Simulation summary

Compound  Space group  Case  Theory  Remark  Result  experimental value
non-crystalline (SiO₂)₀.₇₇₁(ZrO₂)₀.₁₈₈(B₂O₃)₀.₀₄₂  -  -  r2SCAN+rVV10  a learned potential made the glass  dens. 2.637 g/cm³; tensile modulus 61.857 GPa; mean coordination of the cations 4.134; mean bond length 1.696 Å; energy of formation -3.020 eV atom⁻¹  -
TaTiSi (131)  Fddd  -  r²SCAN  -  surface energy γ 2.59 J m-2  -
pyrite-type PdSb₂(110) on an orthorhombic RbO(011) substrate  -  -  r2SCAN+rVV10  -  shortest nearest-neighbour distance across the interface 3.37 Å; interface dipole (ID) 2.79 eV  -
B₇Bi₃As₂Sb₂  R3m  -  PET-MAD-S 1.6 (machine-learned potential)  -  lowest q = 0 optical phonon frequency ν_opt (minus sign if imaginary) 42.03 cm⁻¹  -
forsterite (Mg₂SiO₄)  Pnma  -  r²SCAN  -  bulk modulus B_0 132 GPa  bulk modulus 128 GPa (orthorhombic, polycrystal, 293 K)
InCoLa₃  C2/m  -  r²SCAN  -  shortest La–Co distance 2.43 Å; d_NN(In–In) 2.94 Å  -
SnFeCl₄  P2₁/c  -  r2SCAN+U+rVV10  -  mean atoms-in-molecules (AIM) charge on Fe 1.37 e; mean atoms-in-molecules (AIM) charge on Sn 1.37 e; mean atoms-in-molecules (AIM) charge on Cl -0.68 e  -
Mn₃YBa₄O₁₂  R3̄m  at T = 600 K  r2SCAN+U  -  phonon frequency below which 50% of the heat is carried 59 cm⁻¹; phonon frequency below which 90% of the heat is carried 247 cm⁻¹  -
Mg₂Ba₂As₂O  P6₃/mmc  in the Ba₂Mg₂Sb₂O lattice  TASK  -  computed minimum direct energy gap 2.532 eV  -
MoSc₆O₁₂  R3̄  -  HSE06  -  computed bandgap 3.80 eV  -
InBiLi₄O₆  C2  -  r2SCAN shifted to the HSE06 gap  -  n(0) 1.95; high-frequency relative permittivity 3.79; refractive index at a wavelength of 589 nm 2.00; optical birefringence (λ → ∞) 0.027; optical birefringence at 589 nm 0.025; Abbe's number 23  -
Ga₇Se₁₀  R32  chlorine at the selenium position, 9d site (0.59, 0, 0)  r2SCAN+rVV10 with HSE06 band edges  further charges may be stable  ZPL position for hole capture by a center of charge -1 1.71 eV; relaxation energy E_rel (hole capture, initial charge -1) 0.68 eV; average phonon energy for hole capture in charge state -1 17 meV; lower bound on the Huang–Rhys factor S for hole capture in charge state -1 39.6; ΔE_b (classical, nonradiative hole capture, q = -1) 0.39 eV; peak emission energy E_em for hole capture at charge -1 (if radiative) 1.03 eV  -
ZrCdAg₂S₄  I4̄2m  (100)-plane biaxial strain: -0.5%  HSE06  without LO-TO splitting  highest phonon wavenumber at q = 0 (without LO–TO splitting) 367 cm⁻¹  -
SrB₄O₇  Pmn2₁  -  revPBE  -  E_form -2.44 eV atom⁻¹  formation enthalpy -3332.6 kJ/mol (orthorhombic, 298 K)
Co2Pt  Cmcm  -3.6% uniaxial strain along [100]  LDA  -  density of electronic states g(E) within roughly 0.2 eV on either side of the Fermi level 0.809 states/eV per atom; DOS spin polarization near E_F -55.16 %; highest spin moment of any atom 1.706 Bohr magnetons; orbital magnetic moment of the most magnetic element 0.046 Bohr magnetons; ΔE vs. the undeformed cell 13.17 meV atom⁻¹; longitudinal stress in uniaxial tension (+) or compression (−) -10.48 GPa  -
Pd₅Ba₇  C2/m  -  r2SCAN with the coupling to phonons  -  r2SCAN electronic specific heat coefficient γ, including any spin-orbit correction 16.98 mJ/(mol K²)  -